{"compound": "CaYRh2As2", "space_group": "P-3m1", "method": "DFT-r2SCAN", "plasma frequency [eV]": 5.22, "rms Fermi velocity [×10⁵ m/s]": 5.06, "resistivity times mean free path [×10⁻¹⁶ Ω m²]": 10.7, "lowest plasma frequency [eV]": 2.55, "highest plasma frequency [eV]": 6.13, "resistivity times mean free path along best axis [×10⁻¹⁶ Ω m²]": 8.10}
{"compound": "tantalum monoxide (110) surface", "space_group": "Pm-3m", "system": "9.9-Å-thick slab", "method": "DFT-HSE06", "density of states within about 0.2 eV of the Fermi level [states/eV per atom]": 0.344}
{"compound": "amorphous 89SiO2·11ZrO2", "method": "r2SCAN+rVV10", "remark": "a learned potential made the glass; the cells have voids; this method failed its lab check; its conductivities tend to be low", "Allen-Feldman thermal conductivity at 300 K [W/(m K)]": 0.815, "thermal diffusivity at 300 K [mm²/s]": 0.485}
{"compound": "Zr2CuSn", "space_group": "P4/mmm", "system": "fixed Ti2CuSn cell", "method": "optPBE-vdW", "remark": "doubtful", "mean Fermi velocity [10⁵ m/s]": 3.377}
{"compound": "Rb2BaCdSb2", "space_group": "Pmc2_1", "method": "r2SCAN+rVV10", "distance to the next valence band [eV]": 0.00}
{"compound": "MgVF6", "space_group": "C2", "method": "r2SCAN+U", "formation energy [eV per atom]": -3.32}
{"compound": "VIr2Pd", "space_group": "Ama2", "method": "DFT-r2SCAN", "electrons per atom (filled shells, V 3d)": 3.8, "band centre from the Fermi level (filled shells, V 3d) [eV]": -2.49, "electrons per atom (filled shells, Ir 5d)": 7.9, "band centre from the Fermi level (filled shells, Ir 5d) [eV]": -3.68, "electrons per atom (filled shells, Pd 4d)": 9.1, "band centre from the Fermi level (filled shells, Pd 4d) [eV]": -4.06}
{"compound": "PaRu2Au", "space_group": "P4/mmm", "method": "DFT-r2SCAN", "unscreened plasma energy of free electrons [eV]": 5.51, "least unscreened plasma energy over polarisations [eV]": 4.85, "lowest plasmon [eV]": 14.11, "sunlight absorbed by an opaque piece [%]": 43, "daylight through a 10 nm film [%]": 22, "width of hyperbolic range [eV]": 0.00}
{"compound": "YSbO4", "space_group": "P-1", "method": "DFT-r2SCAN", "remark": "without LO-TO splitting", "highest zone-center phonon frequency [cm⁻¹]": 785}
{"compound": "HoPtGa", "space_group": "Pnma", "method": "DFT-r2SCAN", "remark": "4f levels left out", "calculated band gap with spin-orbit coupling [eV]": 0.00}
{"compound": "silver thiophosphate", "space_group": "Pmn2_1", "method": "r2SCAN with spin–orbit coupling", "undoped conductivity over relaxation time (a, 900 K) [×10¹⁸ per Ω m s]": 0.00055, "undoped conductivity over relaxation time (b, 900 K) [×10¹⁸ per Ω m s]": 0.00042, "undoped conductivity over relaxation time (c, 900 K) [×10¹⁸ per Ω m s]": 0.00032}
{"compound": "NiSn2", "space_group": "Fm-3m", "method": "DFT-r2SCAN", "lowest optical phonon at the zone centre (negative if imaginary) [cm⁻¹]": 146.7}
{"compound": "BaCdSe2", "space_group": "Pnma", "method": "HSE06, on the structure from r2SCAN+rVV10, of the electrons alone, at long wavelengths", "refractive index in HSE06": 2.452, "birefringence in HSE06": 0.019}
{"compound": "LiCr5Se8", "space_group": "Cm", "method": "DFT-r2SCAN", "volume [Å³ per atom]": 22.1}
{"compound": "Mn3SbO8", "space_group": "P63mc", "method": "r2SCAN+U", "mean Bader charge (Mn) [e]": 1.96, "mean Bader charge (Sb) [e]": 3.03, "mean Bader charge (O) [e]": -1.11}
{"compound": "Fe2Co", "space_group": "P-3m1", "system": "-3% equibiaxial strain in (0001)", "method": "DFT-r2SCAN", "lowest optical phonon at the zone centre (negative if imaginary) [cm⁻¹]": 229.8}
{"compound": "tetragonal NbRu(111) contact to orthorhombic HfGeTe4(010)", "method": "r2SCAN+rVV10 with HSE06 band edges", "remark": "this method failed a lab check: a barrier's change between two metals on one substrate", "electron barrier [eV]": 0.31, "hole barrier [eV]": 0.35}
{"compound": "CrSnO4", "space_group": "I-4m2", "method": "BEEF-vdW", "density of states within about 0.2 eV of the Fermi level [states/eV per atom]": 0.235, "spin polarisation near the Fermi level [%]": 100, "largest spin moment on one atom [μB]": 2.055}
{"compound": "Zr4Pt2CN", "space_group": "P-3m1", "method": "DFT-HSE06", "calculated band gap [eV]": 0.00}
{"compound": "K2GaO2F", "space_group": "P-3m1", "method": "DFT-HSE06", "calculated band gap [eV]": 4.81}
{"compound": "Ta5TiSi8", "space_group": "Amm2", "method": "DFT-PBEsol", "density of states within about 0.4 eV of the Fermi level [states/eV per atom]": 0.429}
{"compound": "Y3Ag5Al6", "space_group": "Immm", "method": "DFT-r2SCAN", "shear modulus [GPa]": 46.5, "Young's modulus [GPa]": 119, "Poisson ratio": 0.28, "density [g/cm³]": 5.90, "hydrostatic bulk modulus [GPa]": 89.9, "universal anisotropy index": 0.48}
{"compound": "Ni5B2", "space_group": "C2/c", "method": "DFT-r2SCAN", "net magnetic moment [μB per atom]": 0.00}
{"compound": "cubic ZnTe(110) on top of hexagonal Na3As(0001)", "method": "r2SCAN+rVV10 with HSE06 band edges", "valence offset (film less substrate) [eV]": -1.02, "conduction offset (film less substrate) [eV]": 0.294}